Q: What does PET-MAD-S 1.6 (machine-learned potential) give for tetragonal MgZn4Te4S [#82]?
A: The unit cell volume is 546.6 Å³ and the number of atoms in the cell is 20.

Task: estimate the EAM (force field) result for hcp aluminum.
Answer: volume of the unit cell 34.03 Å³ and number of atoms in the cell 2

Q: What does DFT-r2SCAN give for orthorhombic CaNiAl3 [#62]?
A: The cell volume (20 atoms) is 356.4 Å³ and the volume per atom is 17.82 Å³.

Q: What does DFT (LDA) give for tetragonal CuGa4AlTe8 [#111]?
A: The unit cell volume (Z = 1) is 396.6 Å³.